GaOHF₂ (Cc, no. 9) by r2SCAN -> unit cell volume 184.2 Å³, number of atoms in the cell 20
Al2Ga2SbAs3 (Pmm2) by PBEsol -> conventional cell volume 193.7 Å³, number of formula units Z 1, volume per atom 24.21 Å³
rutile VO₂ (P4₂/mnm, no. 136) by PBEsol -> cell volume V 57.67 Å³, number of formula units Z 2, volume per atom 9.611 Å³
GaNi₂La₂ (C2/c, no. 15) by r2SCAN+rVV10 -> unit cell volume (20 atoms) 402.4 Å³, volume per atom 20.12 Å³
Pr₂O₂Se (P3̄m1, no. 164) by MS-B86bl -> unit cell volume 97.42 Å³, number of atoms in the cell 5, volume per atom 19.48 Å³
Pd₆Ca₈Sr (R3̄, no. 148) by r2SCAN -> volume of the unit cell (hexagonal axes) 1194 Å³, number of formula units Z 3
Ca3Pt2Ga2 (Pbcm) by r2SCAN -> cell volume 625.2 Å³, number of atoms in the cell 28
CuPd₄Ni₃ (P4mm, no. 99) by r2SCAN -> cell volume 207.2 Å³, number of atoms in the cell 16
RhScLa (P4/nmm, no. 129) by r2SCAN -> unit cell volume (Z = 2) 143.5 Å³
Au₆LaSi₂ (P4/mmm, no. 123) by SCAN+rVV10 (remark: doubtful: it relaxed to a cell whose proportions differ from the given one's by over 8%) -> cell volume V (Z = 1) 164.1 Å³
ScCoNi2B2 (Cccm) by r2SCAN+rVV10 -> volume of the conventional unit cell (Z = 4) 243.1 Å³, volume per atom 10.13 Å³
Bi₂Ti₃ (P4/nmm, no. 129) by r2SCAN -> unit cell volume 237.9 Å³, number of atoms in the cell 10
TiAl₂S₄ (Pnma, no. 62) by r2SCAN+rVV10 -> unit cell volume 516.6 Å³, number of formula units Z 4, volume per atom 18.45 Å³
Ga₂HgZrLu (Pmc2₁, no. 26) by PBE -> conventional cell volume 204.5 Å³, number of formula units Z 2, volume per atom 20.45 Å³
Al₂Zr₂SiTe (Cmcm, no. 63) by r2SCAN+rVV10 -> cell volume V (24 atoms) 475.2 Å³
Fe2PtPdNi4 (Pmm2) by r2SCAN -> unit cell volume (8 atoms) 97.36 Å³
ScHo₃O₆ (R3̄, no. 148) by r2SCAN -> cell volume V (hexagonal axes) 830.4 Å³, number of formula units Z 6, volume per atom 13.84 Å³
BiOF (P2₁/c, no. 14) by r2SCAN -> unit cell volume (12 atoms) 201.4 Å³, volume per atom 16.78 Å³
AgLuSe₂ (R3̄m, no. 166) by r2SCAN+rVV10 -> unit cell volume (hexagonal axes) 276.7 Å³, number of formula units Z 3, volume per atom 23.06 Å³
ReCsCl₆ (R3̄m, no. 166) by PBEsol -> unit cell volume (hexagonal axes) 715.2 Å³, number of atoms in the cell 24
Tl2PdCl4 (P4/mmm) by r2SCAN+rVV10 -> unit cell volume 207.3 Å³, number of formula units Z 1
AuBiIn (F-43m) by r2SCAN -> unit cell volume 319.8 Å³, number of atoms in the cell 12
HgCu₂GeTe₃S (Cm, no. 8) by r2SCAN -> unit-cell volume 420.9 Å³, number of atoms in the cell 16
L11 PtCo by EAM (force field) -> cell volume (hexagonal axes, 6 atoms) 77.46 Å³